Simulation summary

- Ge3Sn (P-4m2): DFT-PBEsol density of states within about 0.2 eV of the Fermi level 0.055 states/eV per atom, shear modulus (Hill average) 36.10 GPa, Young's modulus (Hill average) 89.90 GPa, elastic constant C11 110.7 GPa, elastic constant C12 24.04 GPa, elastic constant C13 41.28 GPa
- Ca3NTl (Pm-3m): MS2 density of states within about 0.2 eV of the Fermi level 0.613 states/eV per atom
- gamma-TiAl (#123): DFT-PBEsol density of states within about 0.2 eV of the Fermi level 0.890 states/eV per atom, mean Fermi velocity 3.754 10⁵ m/s
- B19 MoPt: WC density of states within about 0.2 eV of the Fermi level 0.730 states/eV per atom, mean Fermi velocity 3.769 10⁵ m/s